formula; space group; system; theory; result
IrLiSbSc; #216; -; r2SCAN; "density 9.20 g/cm³; energy above competing phases 37 meV/atom; cohesive energy 4.70 eV/atom"
BiZn3; #2; -; r2SCAN+rVV10; "density 8.46 g/cm³; energy above competing phases 15 meV/atom; cohesive energy 1.88 eV/atom; states at Fermi level 0.21 per eV per atom"
AsIn6N4P; #156; -; r2SCAN; "density 6.228 g/cm³; mean distance to the nearest neighbour 2.248 Å; lattice constant a 3.751 Å; lattice constant c 18.62 Å"
double perovskite O6Sr2TaY; -; -; r2SCAN; "density 6.38 g/cm³; energy above competing phases -45 meV/atom; cohesive energy 6.74 eV/atom"
AgInSe3Zn; #8; -; r2SCAN; "density 5.55 g/cm³; energy above competing phases 19 meV/atom; cohesive energy 3.01 eV/atom"
half-Heusler GePtTi; -; under biaxial strain of +3% in the (110) plane; r2SCAN; "density 9.642 g/cm³; mean distance to the nearest neighbour 2.580 Å; shortest distance from Pt to its first shell of neighbours 2.579 Å; longest distance from Pt to its first shell of neighbours 2.632 Å; strain normal to the (110) plane -2.585 %"
BeFe6Ga; #141; -; PBEsol; "density 8.01 g/cm³; energy above competing phases 60 meV/atom; states at Fermi level 0.94 per eV per atom"
B2Co3Zr; #191; -; r2SCAN; "density 7.90 g/cm³; energy above competing phases 59 meV/atom; cohesive energy 5.82 eV/atom; states at Fermi level 0.43 per eV per atom"